Computed values

- Sn2O3 (R-3), at 600 K: r2SCAN+rVV10 size of cubic forces relative to harmonic forces in per cent for classical thermal motion 22, percentage of the inverse lifetime of heat-carrying phonons due to four-phonon collisions 8, percentage of κ_lat carried by phonon coherences 3
- HfCoAs (F-43m, #216), T = 600 K: r2SCAN size of cubic forces relative to harmonic forces in per cent for classical thermal motion 16, percentage of the inverse lifetime of heat-carrying phonons due to four-phonon collisions 8, percentage of κ_lat carried by phonon coherences 1
- kesterite Cu2ZnSnSe4 (I-4), at 300 K: r2SCAN size of cubic forces relative to harmonic forces in per cent for classical thermal motion 22, percentage of the inverse lifetime of heat-carrying phonons due to four-phonon collisions 17, percentage of κ_lat carried by phonon coherences 2
- Na4ScSbO6 (C2), at 300 K: r2SCAN size of cubic forces relative to harmonic forces in per cent for classical thermal motion 17, percentage of the inverse lifetime of heat-carrying phonons due to four-phonon collisions 14, percentage of κ_lat carried by phonon coherences 6
- SrCu3O4 (Cmmm), at 300 K: r2SCAN size of cubic forces relative to harmonic forces in per cent for classical thermal motion 20, percentage of the inverse lifetime of heat-carrying phonons due to four-phonon collisions 9, percentage of κ_lat carried by phonon coherences 7
- MgInCr4Se8 (F-43m, #216), T = 300 K: r2SCAN size of cubic forces relative to harmonic forces in per cent for classical thermal motion 19, percentage of the inverse lifetime of heat-carrying phonons due to four-phonon collisions 5, percentage of κ_lat carried by phonon coherences 3
- Ba2BeP2 (Ibam), at 300 K: r2SCAN+rVV10 size of cubic forces relative to harmonic forces in per cent for classical thermal motion 20, percentage of the inverse lifetime of heat-carrying phonons due to four-phonon collisions 8, percentage of κ_lat carried by phonon coherences 4
- BaSrV4N8 (P-31m, #162), T = 600 K: r2SCAN size of cubic forces relative to harmonic forces in per cent for classical thermal motion 20, percentage of the inverse lifetime of heat-carrying phonons due to four-phonon collisions 10, percentage of κ_lat carried by phonon coherences 14